Calculated properties

BIT (Bi4Ti3O12) (Aea2) | r²SCAN shifted to the HSE06 gap | refractive index at 589 nm (along a) 2.45 | refractive index at 589 nm (along b) 2.49 | refractive index at 589 nm (along c) 2.43; vs expt.: Bi4Ti3O12 (phase not stated): refractive index = 2.59 (single crystal), refractive index = 2.6725 (at 589 nm)